Calculated properties

According to r²SCAN+rVV10, Cd4AlCrO(BF4)4F11 (P1) has a unit cell volume (38 atoms) of 444.6 Å³ and a volume per atom of 11.70 Å³.
According to PET-OMat-S (machine-learned potential), manganese orthotitanate spinel (Fd-3m, no. 227) (remark: not the ground state) has a unit cell volume (Z = 8) of 672.2 Å³ and a volume per atom of 12.00 Å³.
At the PBE level, NaCl-type indium(III) antimonide shows a unit cell volume of 229.8 Å³, a number of formula units Z of 4 and a volume per atom of 28.73 Å³.
At the PBEsol level, β-Y2Si2O7 (C2/m) shows a unit cell volume of 285.1 Å³ and a number of formula units Z of 2.